crystal & theory & remark & refractive index at a wavelength of 633 nm \\
\hline
a-Sn$_{0.66}$Ga$_{0.23}$Zr$_{0.11}$O$_{1.89}$ & r2SCAN with HSE06's shift & a learned potential made the glass & 2.046 \\
a-Zn$_{0.53}$Ga$_{0.47}$O$_{1.23}$ & r2SCAN with HSE06's shift & a learned potential made the glass & 1.952 \\
a-B$_{0.61}$C$_{0.21}$N$_{0.18}$ (density 2.033 g/cm³) & r2SCAN with HSE06's shift & a learned potential made the glass; this method failed a lab check: refractive index & 2.784 \\
amorphous Si81H19 at 2.066 g/cm³ & r2SCAN with HSE06's shift & a learned potential made the glass; this method failed a lab check: refractive index & 3.811 \\
a-In$_{0.71}$Sn$_{0.18}$Mg$_{0.06}$Ga$_{0.05}$O$_{1.56}$ & r2SCAN with HSE06's shift & a learned potential made the glass & 2.103 \\
amorphous indium gallium oxide (In$_{0.56}$Ga$_{0.44}$O$_{1.5}$) & r2SCAN with HSE06's shift & a learned potential made the glass & 2.048 \\
amorphous gallium indium zinc oxide (In/(Ga+In+Zn) = 0.39, Zn/(Ga+In+Zn) = 0.09) & r2SCAN with HSE06's shift & a learned potential made the glass & 2.014 \\
a-Sn$_{0.64}$Ga$_{0.27}$Mg$_{0.09}$O$_{1.78}$ & r2SCAN with HSE06's shift & a learned potential made the glass & 2.008 \\
a-SiH (atomic ratio Si:H = 61:39, density 1.882 g/cm³) & r2SCAN with HSE06's shift & a learned potential made the glass; this method failed a lab check: refractive index & 3.299 \\
amorphous tin indium oxide (In/(Sn+In) = 0.44) & r2SCAN with HSE06's shift & a learned potential made the glass & 2.094 \\
amorphous Zn34In30Zr25Ga11 oxide & r2SCAN with HSE06's shift & a learned potential made the glass & 2.071 \\
a-SiBNH (atomic ratio Si:B:N:H = 13:62:14:11, density 2.615 g/cm³) & r2SCAN with HSE06's shift & a learned potential made the glass; this method failed a lab check: refractive index & 3.412 \\
a-In$_{0.7}$Zn$_{0.13}$Hf$_{0.1}$Sn$_{0.07}$O$_{1.52}$ & r2SCAN with HSE06's shift & a learned potential made the glass & 2.115 \\